Computed values

With linear response in PBEsol, we obtain for ordered Hf<sub>0.5</sub>Ti<sub>0.5</sub>Be in No. 225 a λ of 0.13.